Simulation summary

crystal, space group, theory, result
Cs2TlNpCl6, Pmmn, r²SCAN+U, EFG Vzz (Cs) -2.87 ×10²¹ V/m²; η of the EFG at Cs 0.74; magnitude of the Cs quadrupole coupling constant 0.238 MHz; highest Cs NQR frequency 0.048 MHz; EFG Vzz (Tl) 4.98 ×10²¹ V/m²; η of the EFG at Tl 0.66
Fe2Ni5Pt2, No. 12, r2SCAN meta-GGA, EFG Vzz (Fe) 2.47 ×10²¹ V/m²; η of the EFG at Fe 0.54